LaMnNiGe2 (I-4m2) was studied in DFT-r2SCAN, where its unscreened Drude plasma frequency ħω_p equals 3.72 eV, its smallest principal Drude plasma energy ħω_p equals 3.33 eV, its position of the lowest plasmon resonance equals 14.61 eV, its solar absorptance of an opaque sample equals 51 %, its VLT (10 nm film) equals 26 % and its hyperbolic spectral bandwidth Δ(ħω) equals 0.00 eV.

Interstitial lithium diffusion in Mg1 O1 (q=+1) was studied in DFT-r2SCAN (remark: this method missed its lab check), where its migration energy for three-dimensional diffusion equals 1.46 eV.

Within DFT-r2SCAN, Ag1 In1 Ir1 Mg1 (F-43m, cubic) is found to have a nearest-neighbour Ir–In distance of 2.81 Å and a nearest-neighbour Mg–Ag distance of 2.81 Å.

Am1 Ba2 S6 (P4_2/nmc, tetragonal) was studied in r2SCAN+rVV10, where its dNN(S–S) equals 2.07 Å, its nearest-neighbour Am–S distance equals 2.73 Å and its nearest-neighbour Ba–S distance equals 3.24 Å.

Within DFT-r2SCAN, YIr on O-terminated diamond(001) is found to have an areal energy density of the interface of -5.91 J/m².

The (001) face of Co5 Ir2 (C2/m, monoclinic) (5.6 Å film) was studied in DFT-r2SCAN, where its mean nearest-neighbor separation equals 2.428 Å, its slab thickness between the outermost nuclei equals 4.451 Å and its shortest interatomic contact equals 2.364 Å.

gamma-Ti3O5 was studied in DFT-r2SCAN, where its D(E) averaged from about 0.4 eV below to about 0.4 eV above EF equals 0.673 states/eV per atom.

Within DFT-r2SCAN, Bi3 Co1 Mn1 (Cmmm, orthorhombic) is found to have a D(E) averaged from about 0.2 eV below to about 0.2 eV above EF of 0.474 states/eV per atom, a spin polarization ratio near the Fermi energy of -19.45 % and a largest single-site spin moment (m_max) of 4.070 μB.

Ge17 Ni6 (P-1, triclinic) was studied in the learned potential PET-OMATPES, at its own relaxed structure and not DFT's, where its volume V after geometry optimisation with a machine-learned force field equals 17.87 Å³/atom, its formation energy from a machine learning potential at its own optimized geometries equals -0.022 eV atom⁻¹ and its MLIP energy above competing phases (MLIP-relaxed structures) equals 111 meV per atom.

Within DFT-r2SCAN, Mg4PdSn3 (P4/mmm) is found to have a resistivity–mean free path product along the worst axis of 19.4 ×10⁻¹⁶ Ω m².

The (11-1) face of Ag3 F8 (P2_1/c, monoclinic) (half a layer of F termination above F, Ag, half a layer of F and F, from the bulk band edges) was studied in DFT-r2SCAN, where its surface ionisation energy equals 8.95 eV.

Cu1 Hf4 Ru1 (P4/mmm, tetragonal) was studied in DFT-r2SCAN, where its Hf 5d partial density of states at the Fermi level per eV per Hf atom equals 0.66, its Ru 4d partial density of states at the Fermi level per eV per Ru atom equals 0.40 and its Cu 3d partial density of states at the Fermi level per eV per Cu atom equals 0.097.

Within DFT-r2SCAN, hexagonal close-packed Lu is found to have a Vzz(Lu) of 1.08 ×10²¹ V/m², an EFG asymmetry (Lu) of 0.00, an unsigned quadrupole coupling constant (QCC) of Lu of 90.8 MHz and a frequency of the uppermost Lu NQR line of 19.5 MHz.

Within r2SCAN+rVV10 with HSE06 band edges, a HgIn(11-20) (R-3m) contact to BaAl2O4(0001) (P6_322) (remark: this method failed a lab check: a barrier's change between two metals on one substrate) is found to have an n-type Schottky barrier of 1.42 eV and a p-type Schottky barrier of 4.21 eV.

Mn1 O7 P2 (P-1, triclinic) was studied in DFT-HSE06, where its theoretical band gap Eg equals 3.14 eV.

Within DFT-r2SCAN, the (10-1) surface of Cd2Ge2Sb3N (C2) is found to have a surface formation energy of 0.41 J/m².

The (021) face of Na2 Nb1 Te5 Ti2 (Pmm2, orthorhombic) was studied in DFT-r2SCAN, where its surface formation energy equals 0.43 J/m².

Within r2SCAN+U+rVV10, Cl6 Co1 Tl1 V1 (C2, monoclinic) is found to have a maximum integrated spin magnetization within an atomic sphere of 2.66 μB.

Aluminum at the silicon position in spurrite (Ca5Si2O8(CO3)) (site 4e at 0.44 0.22 0.37) was studied in DFT-HSE06 (remark: further charges may be stable), where its (0/1−) charge transition level above the VBM equals 0.93 eV and its (0/1−) charge transition level below the CBM equals 5.46 eV.

Electrons in LaAs2P3 (P21/m) was studied in r2SCAN + spin-orbit coupling (remark: The undoped crystal's own electrons and holes change the coefficient by 10 μV/K or more up to 10²⁰ per cm³ at 300 K, up to 10²⁰ at 600 K and up to 10²⁰ at 900 K, and the second set's often at heavier doping and lower temperature too. Those values, of which some even have their sign reversed, hang on the overlap, and on giving electrons and holes the same relaxation time. r2SCAN can close a real gap. HSE06 gives these bands a gap of 0.09 eV), where its Seebeck coefficient α for a doping density of 1e+20/cm³ at 900 K equals -44 uV/K and its Seebeck coefficient α for a doping density of 1e+21/cm³ at 900 K equals -86 uV/K.

Within DFT-r2SCAN, Ni1 Pd3 Si4 (P2_1/m, monoclinic) is found to have an imaginary part of the interband dielectric function at 3 eV of 14 and an imaginary part of the interband dielectric function at 5 eV of 9.8.

Within PET-OMAD-S (machine-learned potential), Cu2 S1 Sc2 Se2 Te1 (P1, triclinic) (remark: without LO-TO splitting) is found to have a highest optical phonon frequency at Γ of 305 cm^-1.

B1 Li1 Si2 (P4_2/nmc, tetragonal) was studied in HSE06 + spin-orbit coupling, where its undoped thermopower at 900 K with ∇T along c equals 729 uV/K.

Al1 Hf2 Si2 (P4/mbm, tetragonal) was studied in r2SCAN+rVV10, where its E_form equals -0.59 eV atom⁻¹.